Computed values

Y6NbS12 (space group R-3); MACE-MPA-0 (machine-learned potential); cell volume V (hexagonal axes): 1342 Å³; number of formula units Z: 3; volume per atom: 23.55 Å³
HgThF6 (space group P21/m); r²SCAN; unit cell volume (16 atoms): 215.7 Å³; volume per atom: 13.48 Å³
Sr4ZnIn (space group P4/mmm); SG4; unit cell volume (6 atoms): 224.7 Å³
HfNb2VC4 (space group R3m); r²SCAN; unit cell volume (hexagonal axes): 262.9 Å³; number of formula units Z: 3